Simulation summary

Q: What does r²SCAN give for tetragonal RbAg$_{4}$Br$_{5}$ (#82)?
A: The calculated least direct gap is 1.94 eV.

Task: estimate the GGA-PBEsol result for β-AgI (P63mc).
Answer: bulk modulus 34 GPa
As measured, it has a bulk modulus of 24 GPa (B4, 295 K).

Task: estimate the GGA-PBE result for the (11$\bar{2}$0) surface of wurtzite InN (#186) (9.0 Å thick layer).
Answer: surface ionization energy 5.34 eV

Q: What does GGA-PBEsol give for tetragonal LaCu$_{2}$Ge$_{2}$ (#139)?
A: The phonon-limited resistivity at 300 K is 13.9 μΩ cm.

Task: estimate the r²SCAN result for L10 NiPd.
Answer: magnetic moment 0.60 μB per atom

Task: estimate the r2SCAN+rVV10 result for a 2D sheet of hexagonal BN (#187) (2L).
Answer: cleavage energy 0.40 J/m²

Task: estimate the r²SCAN result for hexagonal KCd(CO$_{3}$)F (#187).
Answer: density 3.93 g/cm³, energy above competing phases 25 meV/atom and cohesive energy 4.62 eV/atom

Q: What does r²SCAN give for hexagonal Tm$_{2}$S$_{3}$ (#182)?
A: The density is 5.99 g/cm³.
Experiment gives Tm2S3 (new type) a density of 6.06 g/cm³ (phase obtained by shock compression).

Q: What does PET-MAD, harmonic, on a structure that the potential relaxed and DFT didn't give for LiTaH4 (R-3m) (element: H)?
A: The lowest optical phonon at Γ (negative if imaginary) by a learned potential is 196 cm⁻¹, the highest phonon at Γ without the LO shift by a learned potential is 1587 cm⁻¹, the lowest phonon among the waves that double the cell (negative if imaginary) by a learned potential is 49 cm⁻¹, the most imaginary phonon (negative, or 0 if there is none) by a learned potential is 0 cm⁻¹, the top of the phonon spectrum by a learned potential is 1616 cm⁻¹ and the mean phonon frequency by a learned potential is 848 cm⁻¹.

Task: estimate the WC result for cubic Cs$_{4}$H$_{3}$F (#221) (remark: doubtful: it includes the strain energy of another functional's geometry).
Answer: energy of mixing from CsF and CsH in the Fm-3m structure 4.515 meV/atom

Task: estimate the GGA-PBEsol result for a 2D sheet of InGa$_{5}$Te$_{6}$ (biaxially strained in plane by +2.4%).
Answer: hole mass (harmonic mean over directions) 0.367 m_e, energy relative to the unstrained cell 7.198 meV/atom and mean in-plane stress, positive in tension 1.188 N/m

Task: estimate the r²SCAN result for monoclinic AgWO$_{3}$(OH)·H$_{2}$O (#4).
Answer: formation energy -1.41 eV per atom

Task: estimate the r²SCAN result for trigonal LaGdO$_{3}$ (#164).
Answer: density 7.46 g/cm³ and cohesive energy 6.96 eV/atom

Q: What does r²SCAN give for tetragonal FeNiRh$_{3}$Sn (#139)?
A: The bulk modulus is 206 GPa.

Task: estimate the r2SCAN+D4 result for BiS2 (C2/m).
Answer: magnetic moment 0.00 μB per atom

Task: estimate the r²SCAN result for tetragonal Ba$_{8}$NiSi (#129).
Answer: magnetisation 0.00 T and lead of parallel spins over the best other order 118 meV per magnetic atom

Q: What does HSE06 give for tetragonal BaI$_{2}$ (#129)?
A: The calculated band gap is 3.94 eV.

Q: What does rev-vdW-DF2 give for monoclinic InGaSe$_{2}$ (#8)?
A: The volume is 25.2 Å³ per atom.

Task: estimate the GGA-PBEsol result for tetragonal Al$_{3}$SbAs$_{2}$ (#119) (remark: doubtful).
Answer: static dielectric constant 12.5

Task: estimate the r2SCAN+U result for TiO$_{2}$-B.
Answer: magnetic moment 0.00 μB per atom

Task: estimate the LDA result for hexagonal La2O2S (P-3m1).
Answer: calculated smallest direct gap 2.993 eV

Task: estimate the r²SCAN result for rhombohedral NaLiTa$_{2}$O$_{6}$ (#146).
Answer: hole self-trapping energy 0.71 eV and depth of the self-trapped hole's level 2.01 eV

Q: What does GW (G₀W₀@PBE) give for ScYGaN3 (P3m1)?
A: The calculated smallest direct gap is 2.591 eV.

Task: estimate the the Bethe-Salpeter equation (on r2SCAN's bands) result for vacancy-ordered double perovskite Cs$_{2}$HfBr$_{6}$ (gap: HSE06).
Answer: binding energy of the lowest singlet exciton by the Bethe-Salpeter equation 1.445 eV, height of the first bright exciton above the lowest singlet 356 meV, total oscillator strength of the first bright exciton 1.97 per nm³, best-polarised oscillator strength of the first bright exciton 2.0 per nm³ and height of the lowest singlet exciton above the lowest triplet 188.6 meV